Calculated properties

We ran r²SCAN on Pt$_{4}$Mn$_{3}$Nb$_{2}$ [C2/m] and found that its E_above_hull is 94 meV per atom, its cohesive energy is 5.62 eV/atom, its density of states at the Fermi energy is 0.55 per eV per atom, its Sommerfeld constant without mass enhancement is 11.70 mJ/(mol K²), its ρ$_{calc}$ is 13.59 g cm⁻³ and its E$_{form}$ (SOC) is -0.582 eV/atom.
We ran PET-OMAD-S (machine-learned potential) on A15 GaMo$_{3}$ and found that its mean linear expansion coefficient α at 300 K is 6.472 10⁻⁶/K, its mean Gruneisen parameter ⟨γ⟩ (300 K) is 1.730, its isobaric heat capacity at 300 K is 93.28 J/(mol K) and its entropy at 298.15 K is 112.96 J/(mol K).